With optB88-vdW, we obtain for trigonal BiMn<sub>2</sub>F<sub>9</sub> (P-3m1, No. 164) (remark: another spin order may be lower) a total magnetic moment of 8.00 μB/formula unit.

With DFT-r2SCAN, we obtain for Ce2Ni3OsSi4 (P-4m2) a total magnetic moment of 0.00 μB/formula unit.

Calculations on TlGaBr2F2 (P4/mmm) with DFT-r2SCAN yield a total magnetic moment of 0.00 μB/formula unit.

Calculations on orthorhombic LuVHg (Fmm2, No. 42) with DFT-PBE yield a total magnetic moment of 0.00 μB/formula unit.